Calculated properties

Calculations on a dilute Se solute in delta-AuSn (space group P63/mmc) with r2SCAN (remark: it replaces Sn) yield a ΔH_soln (at solute saturation) of 0.86 eV and a volume change of -1.8 Å³ per solute atom.
Calculations on a dilute Al solute in HfMoN2 (space group Pnma) with r2SCAN (remark: it replaces Hf) yield a ΔH_soln (at solute saturation) of 1.75 eV and a volume change of -1.8 Å³ per solute atom.
Calculations on a dilute Al solute in Zr3V3C (space group Fd-3m) with r2SCAN (remark: it replaces V) yield a ΔH_soln (at solute saturation) of -0.13 eV and a volume change of 2.8 Å³ per solute atom.
With r2SCAN, we obtain for a dilute Zr solute in stannite Cu2HgSnS4 (remark: it replaces Sn) a ΔH_soln (at solute saturation) of 0.97 eV and a volume change of 0.0 Å³ per solute atom.